DFT results

Si: silicon with 3 As added and 2 Si removed, in charge state +2, structure a739fc by PBEsol => energy relative to the initial configuration -0.55 eV